First-principles data

P4 Pd1 Zn1 (Pc, monoclinic) was studied in PBEsol, where its cell volume V equals 201.0 Å³ and its number of atoms in the cell equals 12.

Ga2 Se3 (P-3m1, trigonal) was studied in HSE06+D3, where its conventional cell volume (Z = 1) equals 105.5 Å³.

Within LDA, Ir1 Mn1 Rh1 V1 (Pmmm, orthorhombic) is found to have a cell volume V (4 atoms) of 50.17 Å³ and a volume per atom of 12.54 Å³.

Hf1 Mo1 Si1 (Pnma, orthorhombic) was studied in PBEsol, where its conventional cell volume (12 atoms) equals 194.7 Å³.

D03 Fe3Ga was studied in MACE-MPA-0 (machine-learned potential), where its cell volume V equals 196.9 Å³, its number of formula units Z equals 4 and its volume per atom equals 12.31 Å³.

Mo2 O5 Sr2 (Cmcm, orthorhombic) was studied in r2SCAN, where its volume of the conventional unit cell (144 atoms) equals 1948 Å³ and its volume per atom equals 13.53 Å³.

Within MACE-MPA-0 (machine-learned potential), FeCr2O4 (Fd-3m) is found to have a unit-cell volume of 624.1 Å³, a number of formula units Z of 8 and a volume per atom of 11.14 Å³.

K2NaSc3Se6 (Cm) was studied in MACE-MPA-0+D3(BJ) (machine-learned potential), where its cell volume (24 atoms) equals 594.5 Å³ and its volume per atom equals 24.77 Å³.

Within MACE-MPA-0+D3(BJ) (machine-learned potential), CuAlTi2O6 (R3) is found to have a cell volume V (hexagonal axes) of 297.0 Å³ and a number of formula units Z of 3.

Ge1 Sb1 Te1 (P-3m1, trigonal) was studied in r²SCAN+rVV10, where its unit cell volume equals 179.0 Å³, its number of atoms in the cell equals 6 and its volume per atom equals 29.84 Å³.

Within r2SCAN, Al4 P1 Sb3 (Pmm2, orthorhombic) is found to have a unit cell volume of 215.9 Å³ and a number of formula units Z of 1.

Within r2SCAN, L21 GdCu2In is found to have a volume of the unit cell of 292.2 Å³ and a number of formula units Z of 4.